Calculated properties

Zr$_{4}$GeSn$_{3}$ (P-43m, No. 215) by PET-OMat-S (machine-learned potential) => lowest zone-centre optic mode frequency (negative when imaginary) -40.86 cm^-1